First-principles data

Sc8Te3Se9 [No. 5] | HSE06 | excess enthalpy over a mechanical mixture of Fddd Sc2Te3 and Fddd Sc2Se3 16.62 meV atom⁻¹